Calculated properties

Q: What does r2SCAN+D4 give for KH (Fm-3m)?
A: The unit cell volume is 178.1 Å³ and the number of atoms in the cell is 8.

Task: estimate the optB88-vdW result for PtPdSi (P6<sub>3</sub>/mmc).
Answer: unit cell volume (Z = 2) 89.39 Å³

Task: estimate the r2SCAN+D3(BJ) result for RbMg<sub>4</sub>P<sub>2</sub>Bi (P4/mmm).
Answer: unit cell volume 213.6 Å³, number of atoms in the cell 8 and volume per atom 26.70 Å³

Task: estimate the r²SCAN result for wurtzite InAs (P63mc).
Answer: unit cell volume 114.0 Å³ and number of atoms in the cell 4

Task: estimate the r²SCAN result for ScMoN<sub>3</sub> (Ama2).
Answer: unit cell volume 261.7 Å³ and number of atoms in the cell 20

Task: estimate the r²SCAN result for Mg<sub>2</sub>InAsN<sub>4</sub> (Pmn2<sub>1</sub>).
Answer: unit cell volume (Z = 2) 204.4 Å³

Task: estimate the PET-MAD-S 1.6 (machine-learned potential) result for SbNO (I2<sub>1</sub>2<sub>1</sub>2<sub>1</sub>).
Answer: unit cell volume (12 atoms) 246.1 Å³

Task: estimate the GGA-PBEsol result for Sn2Ge5Si5 (P3m1).
Answer: unit cell volume 283.2 Å³ and number of atoms in the cell 12

Task: estimate the SevenNet-0 (machine-learned potential) result for tetragonal perovskite BaTiO<sub>3</sub>.
Answer: unit cell volume 67.90 Å³ and number of formula units Z 1

Q: What does r²SCAN give for SnGe (Cm)?
A: The unit cell volume is 576.2 Å³ and the number of formula units Z is 10.

Q: What does vdW-DF-cx give for InBSb<sub>2</sub> (P-4m2)?
A: The unit cell volume (Z = 2) is 208.6 Å³ and the volume per atom is 26.07 Å³.

Q: What does BLYP give for BaLa<sub>2</sub>ZnO<sub>5</sub> (I4/mcm)?
A: The unit cell volume is 587.5 Å³, the number of formula units Z is 4 and the volume per atom is 16.32 Å³.